Calculated properties

- rhombohedral chromium vanadium molybdenum oxide (Cr₂VMoO₆) [#146]: r2SCAN+U unit-cell volume (hexagonal axes) 311.4 Å³, number of formula units Z 3